Computed values

formula  symmetry  method  remark  result
BaMnCoP$_{2}$  I$\bar{4}$m2  HSE  -  volume of the conventional unit cell 175.8 Å³; number of formula units Z 2; volume per atom 17.58 Å³
BaMgGe  P4/nmm  r²SCAN  -  volume of the unit cell 172.7 Å³; number of atoms in the cell 6
C15 TaCo2  Fd-3m  MACE-MPA-0 (machine-learned potential)  -  cell volume (Z = 8) 305.9 Å³
Na4AuBi  I41/amd  r²SCAN  -  volume of the unit cell 761.8 Å³; number of atoms in the cell 24
Bi$_{3}$NbO$_{7}$  C222$_{1}$  r²SCANh  -  volume of the unit cell 649.9 Å³; number of formula units Z 4
NaBiHfTiO6  F-43m  r²SCAN  -  cell volume 499.2 Å³; number of atoms in the cell 40
Ba$_{2}$As  Fm$\bar{3}$m  GGA-PBEsol  -  volume of the conventional unit cell (12 atoms) 460.6 Å³; volume per atom 38.38 Å³
RuPdSi$_{2}$  P4/mmm  PET-OMAD-S (machine-learned potential)  -  unit cell volume (Z = 1) 52.24 Å³
C$_{18}$H$_{17}$BrN$_{2}$O$_{2}$  P2$_{1}$  r²SCAN+rVV10  -  cell volume (Z = 2) 745.6 Å³; volume per atom 9.320 Å³
BaCd$_{2}$  P6/mmm  MS-B86bl  doubtful: it relaxed to a cell whose proportions differ from the given one's by over 8%  unit cell volume (Z = 1) 103.2 Å³; volume per atom 34.41 Å³
TiBr$_{4}$  Pa$\bar{3}$  r²SCAN+rVV10  -  conventional cell volume (40 atoms) 1360 Å³
Ca$_{3}$MnNb$_{2}$O$_{9}$  P$\bar{3}$m1  PBE+U  -  unit cell volume (Z = 1) 204.5 Å³